{"compound": "AgIn₂Te₃I", "space_group": "P1", "method": "r²SCAN+rVV10", "volume of the unit cell (Z = 1) [Å³]": 248.3}
{"compound": "W₄CrFePtCu", "space_group": "P1̄", "method": "r2SCAN", "volume of the unit cell (Z = 10) [Å³]": 1171}
{"compound": "MgInPTe", "space_group": "R3m", "method": "HSEsol", "volume of the unit cell (hexagonal axes, Z = 3) [Å³]": 341.9, "volume per atom [Å³]": 28.49}
{"compound": "Zr₃Mo₃C₄", "space_group": "C2", "method": "HSE06", "volume of the unit cell (Z = 2) [Å³]": 262.1}
{"compound": "TaHfN", "space_group": "P4/nmm", "method": "MACE-MPA-0 (machine-learned potential)", "volume of the unit cell [Å³]": 87.24, "number of formula units Z": 2}
{"compound": "InNbO4", "space_group": "Pnc2", "method": "rMS-RPBEl", "volume of the unit cell (12 atoms) [Å³]": 150.4}
{"compound": "Ge₅STe₄", "space_group": "I4/mmm", "method": "PET-OMAD-S (machine-learned potential)", "volume of the unit cell [Å³]": 488.9, "number of formula units Z": 2}
{"compound": "MnZn₃", "space_group": "P6₃/mmc", "method": "LDA", "volume of the unit cell [Å³]": 98.33, "number of atoms in the cell": 8}
{"compound": "aluminum nitride", "space_group": "P6̄m2", "method": "rVV10", "volume of the unit cell [Å³]": 51.46, "number of atoms in the cell": 4, "volume per atom [Å³]": 12.87}
{"compound": "lithium", "space_group": "Im3̄m", "method": "r²SCAN+D3(BJ)", "volume of the unit cell [Å³]": 40.40, "number of atoms in the cell": 2, "volume per atom [Å³]": 20.20}
{"compound": "Mg4PdPtH8", "space_group": "Cmmm", "method": "PBEsol", "remark": "doubtful: it relaxed to a cell whose proportions differ from the given one's by over 8%", "volume of the unit cell [Å³]": 248.1, "number of atoms in the cell": 28}
{"compound": "GeO", "space_group": "P4/nmm", "method": "LDA", "volume of the unit cell [Å³]": 52.12, "number of formula units Z": 2}
{"compound": "ThOF2", "space_group": "P63/mmc", "method": "PBE", "volume of the unit cell [Å³]": 105.8, "number of atoms in the cell": 8}
{"compound": "MnTlAs", "space_group": "P4/nmm", "method": "r²SCAN+rVV10", "volume of the unit cell (6 atoms) [Å³]": 141.7, "volume per atom [Å³]": 23.62}
{"compound": "CeMn4S8", "space_group": "R-3m", "method": "r2SCAN", "volume of the unit cell (hexagonal axes) [Å³]": 829.1, "number of atoms in the cell": 39}
{"compound": "güggenite (MgCu₂O₃)", "method": "PET-OMat-S (machine-learned potential)", "volume of the unit cell [Å³]": 125.0, "number of atoms in the cell": 12, "volume per atom [Å³]": 10.42}
{"compound": "LiVOsPb", "space_group": "F-43m", "method": "r2SCAN", "volume of the unit cell (16 atoms) [Å³]": 248.3}
{"compound": "magnesium sulfide", "space_group": "F4̄3m", "method": "LDA", "volume of the unit cell (Z = 4) [Å³]": 179.1}
{"compound": "CeAl2", "space_group": "Fd-3m", "method": "BEEF-vdW", "volume of the unit cell [Å³]": 510.5, "number of atoms in the cell": 24}
{"compound": "Co₂PdPt₄", "space_group": "I4mm", "method": "MACE-MPA-0 (machine-learned potential)", "volume of the unit cell (14 atoms) [Å³]": 202.2}
{"compound": "Mg₄Pd₃Au₂", "space_group": "C2/m", "method": "r2SCAN", "volume of the unit cell (Z = 2) [Å³]": 293.9}
{"compound": "Cs₂SrCu₂H₆", "space_group": "R3̄m", "method": "r2SCAN", "volume of the unit cell (hexagonal axes) [Å³]": 635.2, "number of atoms in the cell": 33, "volume per atom [Å³]": 19.25}
{"compound": "HgSiO₃", "space_group": "R32", "method": "PBE", "volume of the unit cell (hexagonal axes) [Å³]": 331.4, "number of formula units Z": 6}
{"compound": "AuCu₂I₃", "space_group": "P3m1", "method": "PET-OMat-S (machine-learned potential)", "volume of the unit cell (Z = 2) [Å³]": 360.1}